Computed values

PET-OMAD-S (machine-learned potential) predicts that B19 VPt (Pmma) (+3% uniaxial strain along [001]) has a lowest zone-center optical phonon frequency (negative if imaginary) of 88.88 cm^-1.
PBEsol gives In2ZrC (P63/mmc) a lowest zone-center optical phonon frequency (negative if imaginary) of 35.82 cm^-1.
r²SCAN+D3(BJ) predicts that TiNBr (#166) (-3% uniaxial strain along [11-20], other dimensions held) has a lowest zone-center optical phonon frequency (negative if imaginary) of 83.94 cm^-1.
HSE06 predicts that Y2Ga2AlN5 (#166) (on the lattice of Y2Sc2AlN5) has a lowest zone-center optical phonon frequency (negative if imaginary) of -234.2 cm^-1.
PET-OMAD-S (machine-learned potential) gives AlN (F-43m) (+1.2% shear strain between [001] and [110]) a lowest zone-center optical phonon frequency (negative if imaginary) of 643.0 cm^-1.
MACE-MPA-0 (machine-learned potential) predicts that WRuNiSi3 (#160) has a lowest zone-center optical phonon frequency (negative if imaginary) of 74.33 cm^-1.
r2SCAN predicts that Nb5Pt (C2/m) has a lowest zone-center optical phonon frequency (negative if imaginary) of 104.9 cm^-1.
r2SCAN predicts that Nb5Pd (Cmmm) (-2% biaxial strain in the (010) plane) has a lowest zone-center optical phonon frequency (negative if imaginary) of 114.0 cm^-1.